Simulation summary

| formula | symmetry | system | functional | result |
|---|---|---|---|---|
| Sc(TeO3)F | Pnna | evaluated at temperature T = 300 K | DFT (r2SCAN) | lattice thermal conductivity along the a axis 2.6 W/mK; lattice thermal conductivity κ_l in the b direction 2.0 W/mK; lattice thermal conductivity along the c axis 2.7 W/mK |
| Ba2MnO3 | C2/c | at 300 K | r²SCAN+U | lattice thermal conductivity 1.9 W/mK; lattice thermal conductivity without isotope scattering 1.9 W/mK; lattice thermal conductivity at a crystallite size of 100 nm 1.5 W/mK; lattice heat diffusivity 0.93 mm²/s; volumetric heat capacity at constant volume 2.07 MJ/(m³ K); heat-capacity-weighted anharmonic linewidth-to-frequency ratio in percent 3.9 |
| Pr2Te4O11 | C2/c | evaluated at temperature T = 600 K | DFT (r2SCAN) | lattice thermal conductivity along the a axis 1.6 W/mK; lattice thermal conductivity κ_l in the b direction 1.2 W/mK; lattice thermal conductivity along the c axis 1.2 W/mK |
| Ca3Al2As4 | C2/c | evaluated at temperature T = 600 K | DFT (r2SCAN) | lattice thermal conductivity 1.1 W/mK; lattice thermal conductivity without isotope scattering 1.1 W/mK; lattice thermal conductivity at a crystallite size of 100 nm 0.95 W/mK; lattice heat diffusivity 0.65 mm²/s; volumetric heat capacity at constant volume 1.68 MJ/(m³ K); heat-capacity-weighted anharmonic linewidth-to-frequency ratio in percent 5.1 |
| MgBe2Se3 | Cc | at 600 K | DFT (r2SCAN) | lattice thermal conductivity 8.7 W/mK; lattice thermal conductivity without isotope scattering 9.1 W/mK; lattice thermal conductivity at a crystallite size of 100 nm 5.3 W/mK; lattice heat diffusivity 4.4 mm²/s; volumetric heat capacity at constant volume 1.99 MJ/(m³ K); heat-capacity-weighted anharmonic linewidth-to-frequency ratio in percent 1.7 |
| BaAg2ZrS4 | I222 | evaluated at temperature T = 300 K | r²SCAN+rVV10 | lattice thermal conductivity along the a axis 0.72 W/mK; lattice thermal conductivity κ_l in the b direction 0.63 W/mK; lattice thermal conductivity along the c axis 0.64 W/mK |
| CsH3P2O6 | P-1 | at 300 K | DFT (r2SCAN) | lattice thermal conductivity along the a axis 1.1 W/mK; lattice thermal conductivity κ_l in the b direction 1.4 W/mK; lattice thermal conductivity along the c axis 0.67 W/mK |
| MgZr2O5 | Cmcm | evaluated at temperature T = 600 K | DFT (r2SCAN) | lattice thermal conductivity 4.6 W/mK; lattice thermal conductivity without isotope scattering 4.6 W/mK; lattice thermal conductivity at a crystallite size of 100 nm 3.2 W/mK; lattice heat diffusivity 1.6 mm²/s; volumetric heat capacity at constant volume 2.84 MJ/(m³ K); heat-capacity-weighted anharmonic linewidth-to-frequency ratio in percent 6.1 |